compound & symmetry & system & method & remark & result \\
\hline
CsNpCl$_{6}$ & #166 & - & r²SCAN+rVV10 & - & m* of holes parallel to the (001) plane 12 m0 \\
monolayer GeS on NiSi2(111) & - & - & r²SCAN+rVV10 & the sheet didn't stay whole & energy per unit area to separate the interface into unrelaxed slabs 1.294 J m⁻²; sheet-to-surface distance 2.263 Å; WF of the contact 4.702 eV; vacuum level (VL) shift due to the added sheet -0.210 eV \\
Sc$_{6}$AuIn$_{5}$ & #65 & - & r2SCAN meta-GGA & - & average Bader charge of Sc 1.33 e; average Bader charge of Au -1.88 e; average Bader charge of In -1.23 e \\
CaFeV(P$_{2}$O$_{7}$)$_{2}$ & #1 & - & HSE06 hybrid DFT & - & calculated bandgap energy 2.8 eV \\
Ca$_{2}$Pd$_{2}$O$_{5}$ & #11 & - & r2SCAN meta-GGA & - & volume 12 Å³/atom \\
Zr$_{4}$PdLi & #123 & - & r2SCAN meta-GGA & - & density 6.400 g/cm3; mean nearest-neighbor separation 2.969 Å; cell length a 3.297 Å; unit-cell edge length c 11.41 Å; avg. NN distance at the Li site (12 neighbors) 3.124 Å \\
Fe$_{2}$RuGa & #216 & - & r2SCAN meta-GGA & - & perceptual lightness L* 82; color coordinate a* -1; b* value 7; C* (CIELAB color) 7 \\
indium monofluoride & #129 & (100) surface, InF termination above InF & r²SCAN+rVV10 & - & displacement of surface indium atoms away from the middle of the slab 0.04 Å; displacement of surface fluorine atoms away from the middle of the slab -0.08 Å \\
La$_{2}$Pt$_{8}$Sn & #38 & - & r2SCAN meta-GGA & - & Re(ε) at 633 nm -4.3; ε″(633 nm) 21 \\
ordered InSe$_{0.75}$S$_{0.25}$ & #6 & 2D slab, 1 layer & HSE06+D3 & - & calculated min. direct gap 2.490 eV \\
perovskite CaZrS3 & Pnma & electrons & r²SCAN + spin-orbit coupling & - & maximum S²σ/τ at 300 K 26 ×10¹⁰ W/(m K² s); maximum S²σ/τ at 600 K 54 ×10¹⁰ W/(m K² s); maximum S²σ/τ at 900 K 76 ×10¹⁰ W/(m K² s) \\
Sr$_{4}$Ca$_{5}$La & #123 & - & r2SCAN meta-GGA & - & closest Ca–La contact distance 3.82 Å; closest Sr–Ca contact distance 4.08 Å; Ca–Ca nearest-neighbor distance 4.12 Å; Sr–Sr nearest-neighbor distance 4.12 Å \\